Computed values

| Compound | Symmetry | Functional | Remark | Total magnetic moment [μB per formula unit] |
|---|---|---|---|---|
| FePt5Zn4 | P4/mmm | PBEsol+SOC | another spin order may be lower | 3.49 |